{"formula": "Sr2P2S6 (010)", "sg": "P21/c", "case": "terminated by S over S, from the bulk band edges", "xc": "r2SCAN meta-GGA", "surface electron affinity (EA) [eV]": 2.9}
{"formula": "TlAgS", "sg": "Pnma", "case": "(101) surface, ending in Ag over Tl2S, from the bulk band edges", "xc": "HSE06 hybrid DFT", "surface electron affinity (EA) [eV]": 3.5}
{"formula": "thiospinel Rh2CoS4 (100)", "case": "terminated by Co over 2 S, from the bulk band edges", "xc": "HSE06 hybrid DFT", "surface electron affinity (EA) [eV]": 4.7}
{"formula": "V2CaO6 (001)", "sg": "C2/c", "case": "t_film = 11.1 Å", "xc": "HSE06 hybrid DFT", "surface electron affinity (EA) [eV]": 3.7}
{"formula": "Ta2Ca2O7 (110)", "sg": "Cmc21", "case": "terminated by CaO over O, from the bulk band edges", "xc": "r2SCAN meta-GGA", "surface electron affinity (EA) [eV]": 2.6}
{"formula": "Ba2YMoO6", "sg": "P-1", "case": "(1-10) surface, ending in O over YMoO2, from the bulk band edges", "xc": "r2SCAN+U", "surface electron affinity (EA) [eV]": 3.1}
{"formula": "FePdTeO6", "sg": "P42nm", "case": "(100) surface, ending in O over 2 O, from the bulk band edges", "xc": "HSE06 hybrid DFT", "surface electron affinity (EA) [eV]": 6.0}
{"formula": "heterosite FePO4 (101)", "case": "terminated by 2 O over O, from the bulk band edges", "xc": "HSE06 hybrid DFT", "surface electron affinity (EA) [eV]": 5.4}
{"formula": "BaSn2O4H2 (001)", "sg": "P21/m", "case": "terminated by Sn over Sn and H, from the bulk band edges", "xc": "HSE06 hybrid DFT", "surface electron affinity (EA) [eV]": 3.0}
{"formula": "Cs3Cl2Br (10-10)", "sg": "P-3m1", "case": "t_film = 8.6 Å", "xc": "r2SCAN meta-GGA", "surface electron affinity (EA) [eV]": 1.2}
{"formula": "AlGaAg2Se4 (110)", "sg": "I-4", "case": "terminated by Se over AgGa, from the bulk band edges", "xc": "r2SCAN+rVV10", "surface electron affinity (EA) [eV]": 4.5}
{"formula": "AuScSnSeS2", "sg": "Cmcm", "case": "(010) surface, ending in Sn over Au, from the bulk band edges", "xc": "HSE06 hybrid DFT", "surface electron affinity (EA) [eV]": 3.9}
{"formula": "triclinic CaSi2O5 (100)", "case": "terminated by O over CaO, from the bulk band edges", "xc": "HSE06 hybrid DFT", "surface electron affinity (EA) [eV]": 0.4}
{"formula": "Bi2Mg2Ba (103)", "sg": "I4/mmm", "case": "terminated by Mg over Bi, from the bulk band edges", "xc": "r2SCAN+rVV10", "surface electron affinity (EA) [eV]": 3.1}
{"formula": "CrGeSbO6 (100)", "sg": "P42nm", "case": "terminated by 3 O over CrGeSb, from the bulk band edges", "xc": "r2SCAN+U", "surface electron affinity (EA) [eV]": 5.5}
{"formula": "SrZnPdF6", "sg": "P312", "case": "(11-20) surface, ending in F over F and F, from the bulk band edges", "xc": "HSE06 hybrid DFT", "surface electron affinity (EA) [eV]": 4.3}